SG4 gives Ni2YCa (No. 123) (in the CaYPt2 lattice) a density of states within about 0.2 eV of the Fermi level of 0.609 states/eV per atom and a mean Fermi velocity of 4.377 10⁵ m/s.
LDA+U predicts that ZnCu4Er (No. 216) (in the ScCu4Zn lattice) has a density of states within about 0.2 eV of the Fermi level of 0.504 states/eV per atom, a spin polarisation near the Fermi level of -5.94 % and a largest spin moment on one atom of 2.950 μB.
DFT-r2SCAN predicts that Zn4Ru2La3 (No. 12) has a density of states within about 0.2 eV of the Fermi level of 0.540 states/eV per atom, a shear modulus (Hill average) of 20.00 GPa, a Young's modulus (Hill average) of 54.44 GPa, a Poisson's ratio (Hill average) of 0.361, a longitudinal speed of sound in a polycrystal of 3.534 km/s and a transverse speed of sound in a polycrystal of 1.650 km/s.
TM predicts that the (100) surface of Ta2Ni3 (P4/nmm) (9.4 Å film) has a density of states within about 0.2 eV of the Fermi level of 0.856 states/eV per atom.
DFT (LDA) predicts that TaHfC2 (No. 123) has a density of states within about 0.2 eV of the Fermi level of 0.263 states/eV per atom and a mean Fermi velocity of 8.023 10⁵ m/s.
DFT (LDA) predicts that NbWCN (No. 51) (in the TaNbCN lattice) has a density of states within about 0.2 eV of the Fermi level of 0.298 states/eV per atom.
DFT-PBEsol gives InSn3O (No. 221) (+1% (001) biaxial strain) a density of states within about 0.2 eV of the Fermi level of 0.393 states/eV per atom, an energy relative to the unstrained cell of 1.595 meV/atom and a mean in-plane stress, positive in tension of 1.146 GPa.
DFT-PBEsol predicts that AgRu (No. 156) has a density of states within about 0.2 eV of the Fermi level of 0.989 states/eV per atom, a spin polarisation near the Fermi level of -2.21 %, a largest spin moment on one atom of 0.314 μB, a Drude plasma energy (mean over directions) of 5.572 eV, a Drude plasma energy (in the basal plane) of 6.253 eV and a Drude plasma energy (along c) of 3.865 eV.
HISS predicts that Zn2AuCaSi (No. 107) (uniaxially strained by -3.6% along [100], zero transverse strain) has a density of states within about 0.2 eV of the Fermi level of 0.264 states/eV per atom, an energy relative to the unstrained cell of 11.26 meV/atom and a uniaxial stress, positive in tension of -5.356 GPa.
optB88-vdW predicts that PdTa (No. 129) has a density of states within about 0.2 eV of the Fermi level of 0.600 states/eV per atom and a mean Fermi velocity of 4.302 10⁵ m/s.
DFT-r2SCAN predicts that Ni7VGe2 (No. 139) (at p = 4 GPa) has a density of states within about 0.2 eV of the Fermi level of 0.425 states/eV per atom.
mBEEF gives InZn (C2/m) a density of states within about 0.2 eV of the Fermi level of 0.324 states/eV per atom and a mean Fermi velocity of 14.09 10⁵ m/s.
HISS+SOC predicts that the (001) surface of Sc4BBi2 (I4/mmm) (22.4 Å film) has a density of states within about 0.2 eV of the Fermi level of 0.635 states/eV per atom.
DFT (LDA) gives Ga3InNAs3 (No. 6) (+3% biaxial strain parallel to (010), zero out-of-plane strain) a density of states within about 0.2 eV of the Fermi level of 0.082 states/eV per atom, an energy relative to the unstrained cell of 21.74 meV/atom and a mean in-plane stress, positive in tension of 5.337 GPa.
DFT-PBEsol predicts that Al3CoY3Si2 (No. 189) ([0001], [1-100] shear strain component = +1.5%) has a density of states within about 0.2 eV of the Fermi level of 0.274 states/eV per atom, an energy relative to the unstrained cell of 1.377 meV/atom and a shear stress of 1.608 GPa.
DFT (LDA) gives AgAuTe2 (C2/m) a density of states within about 0.2 eV of the Fermi level of 0.311 states/eV per atom and a mean Fermi velocity of 6.472 10⁵ m/s.